Simulation summary

| crystal | space group | method | remark | result |
|---|---|---|---|---|
| AlCo | P2_13, cubic | HISS | - | cell volume 91.64 Å³; number of atoms in the cell 8 |
| Ca2FeZrO6 | P21/c | r²SCAN+U | - | unit-cell volume (20 atoms) 237.0 Å³ |
| Ni8Fe3Co | Fmmm, orthorhombic | GGA-PBEsol | - | cell volume V (Z = 4) 509.0 Å³; volume per atom 10.60 Å³ |
| ordered FeCoSb0.5As0.5 | F-43m, cubic | GGA-PBE | - | unit cell volume (96 atoms) 1427 Å³ |
| ordered Mg0.5Hg0.5Se0.75Te0.25 | P3m1, trigonal | vdW-DF3-opt1 | - | unit cell volume (8 atoms) 235.4 Å³ |
| In5Ag | I4/mcm, tetragonal | PET-MAD-S 1.6 (machine-learned potential) | - | unit cell volume (Z = 4) 593.9 Å³ |
| Ta6PtSn | Pm-3 | MS-PBEl | - | unit-cell volume (Z = 1) 141.1 Å³; volume per atom 17.64 Å³ |
| Ti2B2C | P-6m2, hexagonal | r²SCAN | - | conventional cell volume (Z = 1) 47.40 Å³; volume per atom 9.480 Å³ |
| YSiH | Cmcm, orthorhombic | r²SCAN | - | unit cell volume 180.1 Å³; number of formula units Z 4 |
| AlGa2AgLa | Imm2, orthorhombic | r²SCAN | - | volume of the conventional unit cell 206.7 Å³; number of atoms in the cell 10 |
| ordered MgAl1.5In0.5Se4 | R-3m, rhombohedral | HSE | - | unit-cell volume (hexagonal axes, 42 atoms) 966.9 Å³ |
| CaAg2SiSe2S2 | C2 | TM | - | cell volume 348.4 Å³; number of atoms in the cell 16; volume per atom 21.78 Å³ |
| Co3LuB2 | P6/mmm, hexagonal | r²SCAN | - | unit cell volume (6 atoms) 62.70 Å³ |
| cubic HgF2 | - | GGA-PBEsol | - | unit-cell volume 170.6 Å³; number of formula units Z 4 |
| Al10MgO16 | R3m, rhombohedral | r²SCAN | - | volume of the unit cell (hexagonal axes, Z = 3) 750.8 Å³; volume per atom 9.269 Å³ |
| Sr3SiSe | P3m1, trigonal | vdW-DF-cx | - | cell volume 167.5 Å³; number of atoms in the cell 5 |
| ordered Cd0.5Hg0.5S0.5Te0.5 | R3m, rhombohedral | PET-OMAD-S (machine-learned potential) | - | volume of the unit cell (hexagonal axes) 355.1 Å³; number of atoms in the cell 12 |
| ThGeO4 | I4_1/amd, tetragonal | HSEsol | - | unit cell volume 336.7 Å³; number of formula units Z 4 |
| AlPtNb | F-43m, cubic | HSE12 | - | volume of the unit cell 216.5 Å³; number of atoms in the cell 12 |
| YScZnNi | F-43m | GGA-PBEsol | - | volume of the unit cell (16 atoms) 293.9 Å³ |
| Co3Fe3Si2 | Pn-3m, cubic | r²SCAN | - | unit-cell volume (Z = 2) 173.6 Å³ |
| SnGe3S8 | C2/m, monoclinic | r²SCAN+D3(BJ)-ATM+SOC | - | volume of the unit cell 498.5 Å³; number of formula units Z 2 |
| Ca10Bi3Sb3 | P-62m | r²SCAN+rVV10 | - | unit cell volume 500.0 Å³; number of formula units Z 1 |
| CrCuBaAs2 | I-4m2, tetragonal | r²SCAN | - | volume of the unit cell 220.7 Å³; number of formula units Z 2 |
| Ni2RuWSi5 | C2, monoclinic | SevenNet-l3i5 (machine-learned potential) | doubtful: it relaxed to a cell whose proportions differ from the given one's by over 8% | unit cell volume 257.9 Å³; number of atoms in the cell 18 |
| WMoGe2As2 | Cm | HSE | - | unit cell volume 198.8 Å³; number of formula units Z 2 |
| CdCaN | P4/nmm, tetragonal | GGA-PBE | - | unit-cell volume (6 atoms) 107.9 Å³ |
| RbSrLaTi3O9 | Cm | r²SCAN | - | unit cell volume 365.4 Å³; number of atoms in the cell 30; volume per atom 12.18 Å³ |
| CsBaP | P4/nmm | r²SCAN | - | unit cell volume 258.4 Å³; number of formula units Z 2; volume per atom 43.06 Å³ |
| Al2BaSi2O8 | P-3, trigonal | r²SCAN | - | cell volume 190.2 Å³; number of formula units Z 1 |
| NaNbF6 | Fm-3m | AM05 | - | volume of the conventional unit cell (32 atoms) 608.0 Å³ |
| ordered ZnTe0.8Se0.2 | P3m1, trigonal | r²SCAN+rVV10 | - | cell volume 541.4 Å³; number of atoms in the cell 20; volume per atom 27.07 Å³ |